Simulation summary

Q: What does r2SCAN+rVV10 give for Cl₆K₃Tl in P2₁/c?
A: The field gradient Vzz (Tl) is 3.73 ×10²¹ V/m² and the field gradient's asymmetry (Tl) is 0.38.

Q: What does r2SCAN meta-GGA give for CsF₄Hg in C2/c?
A: The field gradient Vzz (Cs) is 4.26 ×10²¹ V/m², the field gradient's asymmetry (Cs) is 0.82, the quadrupole coupling size (Cs) is 0.353 MHz and the highest NQR line (Cs) is 0.070 MHz.

Task: estimate the r2SCAN+rVV10 result for Cl₄H₄NTl in I4₁/a.
Answer: field gradient Vzz (H) 3.04 ×10²¹ V/m², field gradient's asymmetry (H) 0.01, quadrupole coupling size (H) 0.210 MHz, highest NQR line (H) 0.158 MHz, field gradient Vzz (Cl) 20.3 ×10²¹ V/m² and field gradient's asymmetry (Cl) 0.08

Task: estimate the r2SCAN+rVV10 result for AtBiTe in P3m1.
Answer: field gradient Vzz (Bi) 3.77 ×10²¹ V/m², field gradient's asymmetry (Bi) 0.00, quadrupole coupling size (Bi) 38.5 MHz, highest NQR line (Bi) 6.42 MHz, field gradient Vzz (Te) -6.73 ×10²¹ V/m² and field gradient's asymmetry (Te) 0.00

Q: What does r2SCAN meta-GGA give for AlRhZn₂ in I4/mmm?
A: The field gradient Vzz (Al) is 2.94 ×10²¹ V/m², the field gradient's asymmetry (Al) is 0.00, the quadrupole coupling size (Al) is 10.4 MHz and the highest NQR line (Al) is 3.12 MHz.

Q: What does r2SCAN meta-GGA give for PdPt₂Sc₄Zn in R3̄m?
A: The field gradient Vzz (Pd) is -0.23 ×10²¹ V/m², the field gradient's asymmetry (Pd) is 0.00, the quadrupole coupling size (Pd) is 3.73 MHz, the highest NQR line (Pd) is 1.12 MHz, the field gradient Vzz (Zn) is -0.22 ×10²¹ V/m² and the field gradient's asymmetry (Zn) is 0.00.

Task: estimate the r2SCAN+rVV10 result for AcLiSe₃Sn in P2₁/m.
Answer: field gradient Vzz (Sn) -8.19 ×10²¹ V/m² and field gradient's asymmetry (Sn) 0.07

Task: estimate the r2SCAN+rVV10 result for AsNa₂S₄Tl in Pmn2₁.
Answer: field gradient Vzz (As) -1.21 ×10²¹ V/m², field gradient's asymmetry (As) 0.20, quadrupole coupling size (As) 9.13 MHz and highest NQR line (As) 4.60 MHz

Task: estimate the r2SCAN meta-GGA result for F₈H₂K₂Ti in P2₁/c.
Answer: field gradient Vzz (K) -1.23 ×10²¹ V/m², field gradient's asymmetry (K) 0.23, quadrupole coupling size (K) 1.80 MHz, highest NQR line (K) 0.907 MHz, field gradient Vzz (Ti) 4.57 ×10²¹ V/m² and field gradient's asymmetry (Ti) 0.13

Q: What does r2SCAN meta-GGA give for AuCu3-type Ga₃Lu?
A: The field gradient Vzz (Lu) is 0.00 ×10²¹ V/m², the field gradient Vzz (Ga) is 7.53 ×10²¹ V/m², the field gradient's asymmetry (Ga) is 0.00, the quadrupole coupling size (Ga) is 31.1 MHz and the highest NQR line (Ga) is 15.6 MHz.

Task: estimate the r2SCAN+rVV10 result for BrIORb₄ in Cmcm.
Answer: field gradient Vzz (O) 0.93 ×10²¹ V/m², field gradient's asymmetry (O) 0.02, quadrupole coupling size (O) 0.575 MHz, highest NQR line (O) 0.172 MHz, field gradient Vzz (I) -3.52 ×10²¹ V/m² and field gradient's asymmetry (I) 0.21

Task: estimate the r2SCAN meta-GGA result for Ba2CuWO6 in I4/mmm.
Answer: field gradient Vzz (Ba) 0.45 ×10²¹ V/m², field gradient's asymmetry (Ba) 0.00, quadrupole coupling size (Ba) 2.56 MHz, highest NQR line (Ba) 1.28 MHz, field gradient Vzz (Cu) -16.0 ×10²¹ V/m² and field gradient's asymmetry (Cu) 0.00

Task: estimate the r2SCAN meta-GGA result for Cs₂O₁₉Si₈Zn₂ in C2.
Answer: field gradient Vzz (Cs) 4.84 ×10²¹ V/m², field gradient's asymmetry (Cs) 0.31, quadrupole coupling size (Cs) 0.401 MHz, highest NQR line (Cs) 0.085 MHz, field gradient Vzz (Zn) -5.13 ×10²¹ V/m² and field gradient's asymmetry (Zn) 0.73

Task: estimate the r2SCAN meta-GGA result for La2YIn in I4/mmm.
Answer: field gradient Vzz (In) 5.39 ×10²¹ V/m², field gradient's asymmetry (In) 0.00, quadrupole coupling size (In) 101 MHz and highest NQR line (In) 16.8 MHz

Q: What does r2SCAN meta-GGA give for BNi₄Tb in P6/mmm?
A: The field gradient Vzz (B) is -0.55 ×10²¹ V/m², the field gradient's asymmetry (B) is 0.00, the quadrupole coupling size (B) is 0.543 MHz and the highest NQR line (B) is 0.271 MHz.

Q: What does r2SCAN+rVV10 give for Tl3Pu2ZrTe6 in C2/m?
A: The field gradient Vzz (Zr) is -2.77 ×10²¹ V/m², the field gradient's asymmetry (Zr) is 0.49, the quadrupole coupling size (Zr) is 11.8 MHz and the highest NQR line (Zr) is 3.39 MHz.

Task: estimate the r2SCAN+U result for Ba₂O₆PuU in I4/m.
Answer: field gradient Vzz (Ba) -13.4 ×10²¹ V/m², field gradient's asymmetry (Ba) 0.04, quadrupole coupling size (Ba) 76.2 MHz and highest NQR line (Ba) 38.1 MHz

Q: What does r2SCAN+rVV10 give for Na3SiTe3 in P21/c?
A: The field gradient Vzz (Si) is -2.54 ×10²¹ V/m² and the field gradient's asymmetry (Si) is 0.11.

Task: estimate the r2SCAN meta-GGA result for Ac₃AlCu₂O₉ in P3̄m1.
Answer: field gradient Vzz (Cu) 0.23 ×10²¹ V/m², field gradient's asymmetry (Cu) 0.00, quadrupole coupling size (Cu) 1.25 MHz, highest NQR line (Cu) 0.625 MHz, field gradient Vzz (Al) 0.105 ×10²¹ V/m² and field gradient's asymmetry (Al) 0.00

Q: What does r2SCAN+rVV10 give for AuBa₆N in P3̄1m?
A: The field gradient Vzz (Ba) is -11.1 ×10²¹ V/m², the field gradient's asymmetry (Ba) is 0.74, the quadrupole coupling size (Ba) is 63.4 MHz, the highest NQR line (Ba) is 34.5 MHz, the field gradient Vzz (N) is -0.18 ×10²¹ V/m² and the field gradient's asymmetry (N) is 0.00.

Q: What does r2SCAN meta-GGA give for ZrTi2SnC in P4/mmm?
A: The field gradient Vzz (Zr) is -19.6 ×10²¹ V/m², the field gradient's asymmetry (Zr) is 0.03, the quadrupole coupling size (Zr) is 83.5 MHz, the highest NQR line (Zr) is 25.1 MHz, the field gradient Vzz (Ti) is -11.9 ×10²¹ V/m² and the field gradient's asymmetry (Ti) is 0.34.

Q: What does r2SCAN meta-GGA give for Al₄GaZn₂ in R3̄m?
A: The field gradient Vzz (Zn) is -1.64 ×10²¹ V/m², the field gradient's asymmetry (Zn) is 0.00, the quadrupole coupling size (Zn) is 4.84 MHz, the highest NQR line (Zn) is 1.45 MHz, the field gradient Vzz (Ga) is -2.09 ×10²¹ V/m² and the field gradient's asymmetry (Ga) is 0.00.

Task: estimate the r2SCAN+U+rVV10 result for Cl₆MnNaPb in C2.
Answer: field gradient Vzz (Mn) -2.18 ×10²¹ V/m², field gradient's asymmetry (Mn) 0.05, quadrupole coupling size (Mn) 17.4 MHz and highest NQR line (Mn) 5.21 MHz

Q: What does r2SCAN+rVV10 give for AgSe₃SrY in P2₁/m?
A: The field gradient Vzz (Y) is -1.93 ×10²¹ V/m² and the field gradient's asymmetry (Y) is 0.85.